Computed values

With r²SCAN, we obtain for ZrV(PO4)3 (R3c) a cell volume V (hexagonal axes, 102 atoms) of 1420 Å³.
Calculations on BaSrHfTiO6 (F-43m) with GGA-PBE yield a unit cell volume of 544.9 Å³ and a number of atoms in the cell of 40.
With r²SCAN, we obtain for Ir2Sc6B (P21/c) a unit cell volume (72 atoms) of 1362 Å³ and a volume per atom of 18.91 Å³.
With r²SCAN, we obtain for yttrium(III) oxide (Pccn) a unit cell volume of 294.4 Å³ and a number of formula units Z of 4.
With r2SCAN+D4, we obtain for LuOBr (P4/nmm) a unit cell volume of 118.6 Å³ and a number of atoms in the cell of 6.
With HSE, we obtain for Sn2Pb2Ca3SrO12 (P1) a unit-cell volume of 263.6 Å³ and a number of atoms in the cell of 20.
Calculations on Cd2SrK2S4 (C2/m) with HSE yield a volume of the conventional unit cell of 504.4 Å³, a number of atoms in the cell of 18 and a volume per atom of 28.02 Å³.
Calculations on Zn3Hg3S5Te (P3m1) with PET-OMAD-S (machine-learned potential) yield a volume of the conventional unit cell of 282.5 Å³ and a number of formula units Z of 1.
With GGA-PBEsol, we obtain for RuLi5O4 (C2/m) a unit-cell volume (20 atoms) of 199.8 Å³.
Calculations on indium(III) nitride with AM05 yield a conventional cell volume (4 atoms) of 63.76 Å³.
With GGA-PBEsol, we obtain for Zn2Au2Ca3Sb4 (P-3m1) a conventional cell volume (Z = 1) of 273.8 Å³.
Calculations on Cu5Pd2Mn (Pbam) with r²SCAN yield a unit cell volume (16 atoms) of 204.6 Å³ and a volume per atom of 12.79 Å³.
Calculations on ordered Sn3P0.5As1.5 (R-3m) with PBE+D3(BJ) yield a conventional cell volume (hexagonal axes, 30 atoms) of 903.4 Å³.
With GGA-PBEsol, we obtain for zinc-blende mercuric selenide (F-43m) a volume of the conventional unit cell of 232.1 Å³ and a number of formula units Z of 4.
Calculations on PbHgS2 (Cm) with r²SCAN yield a volume of the conventional unit cell (16 atoms) of 463.5 Å³ and a volume per atom of 28.97 Å³.
With HSE, we obtain for TlLi2I2Cl (I-42m) a unit cell volume of 757.4 Å³ and a number of atoms in the cell of 24.